Calculated properties

Within Boltzmann equation in r2SCAN+rVV10, Ga4MnZnS8 (P-4) (remark: without scattering by spins) is found to have a κ_L anisotropy (max/min) at 300 K from the r²SCAN phonon BTE of 1.32, a lattice thermal conductivity along the least conductive direction at 300 K (BTE, r2SCAN) of 9.95 W/(m K) and an average lattice thermal conductivity at 300 K (r2SCAN+rVV10) of 11.02 W/(m K).